Calculations on Mg₂Y₄Se₃S₅ (R3m, no. 160) with r2SCAN yield a total magnetic moment of 0.00 μB per formula unit. Calculations on Zn₃MgO₄ (Cm, no. 8) with r2SCANh yield a total magnetic moment of 0.00 μB per formula unit. Calculations on UNS (P4/nmm, no. 129) with r2SCAN yield a total magnetic moment of 1.00 μB per formula unit. Calculations on TlMnO₂(OH)·H₂O (C2, no. 5) with r2SCAN+U+rVV10 yield a total magnetic moment of 0.00 μB per formula unit. Calculations on ZrY₂Si₂ (P4/mbm, no. 127) with r2SCAN yield a total magnetic moment of 0.00 μB per formula unit. Calculations on EuGa2(SeO3)4 (P2/m) with r2SCAN yield a total magnetic moment of 7.00 μB per formula unit. Calculations on tetragonal bismuth(III) oxyiodide (P4/nmm, no. 129) with r2SCAN+D4 yield a total magnetic moment of 0.00 μB per formula unit. Calculations on CsCl-type FeV with r2SCAN yield a total magnetic moment of 0.81 μB per formula unit. With r2SCAN+rVV10, we obtain for In6Ga6O15(AsO4)2 (P321) a total magnetic moment of 0.00 μB per formula unit. Calculations on Ag₂Ni₃Rh (P1, no. 1) with HSE06 (remark: doubtful: the cells may differ in a second way, such as a distortion that only some of them made, so their differences needn't come from the stated change; another spin order may be lower) yield a total magnetic moment of 3.48 μB per formula unit. With PBEsol, we obtain for Sn₃Mn₆YSiGe₂ (P6̄m2, no. 187) (remark: another spin order may be lower) a total magnetic moment of 11.92 μB per formula unit. Calculations on NbZrBa₂O₆ (R3̄, no. 148) with r2SCAN yield a total magnetic moment of 0.00 μB per formula unit. Calculations on EuCaPBr (P2/m, no. 10) with HSE06 (remark: another spin order may be lower) yield a total magnetic moment of 7.0 μB per formula unit. Calculations on WVGdO₆ (Pc, no. 7) with r2SCAN yield a total magnetic moment of 0.00 μB per formula unit. With HSE06, we obtain for ThBiLaO₂ (I4mm, no. 107) a total magnetic moment of 0.00 μB per formula unit. Calculations on PdCuTe₃ (P2₁/m, no. 11) with r2SCAN+rVV10 yield a total magnetic moment of 0.00 μB per formula unit. With BLYP, we obtain for MgMn2HgTe4 (Pm) (remark: not the ground state) a total magnetic moment of 9.98 μB per formula unit. With r2SCAN, we obtain for Ga₂Mn₆N (P4/mmm, no. 123) a total magnetic moment of 7.54 μB per formula unit. Calculations on CaTl₂S₂ (P3̄m1, no. 164) with r2SCAN yield a total magnetic moment of 0.00 μB per formula unit. Calculations on FeMnY₂O₆ (P2₁/c, no. 14) with PBE+U yield a total magnetic moment of 1.0 μB per formula unit. With r2SCAN, we obtain for TiOI₂ (Cmc2₁, no. 36) a total magnetic moment of 0.00 μB per formula unit. Calculations on calcium manganese oxide (R3̄, no. 148) with r2SCAN+U yield a total magnetic moment of 0.00 μB per formula unit. Calculations on Sn₂Cu (I4/mcm, no. 140) with r2SCAN yield a total magnetic moment of 0.00 μB per formula unit. With HSE06, we obtain for InTlCs₂S₄ (C2, no. 5) a total magnetic moment of 0.00 μB per formula unit.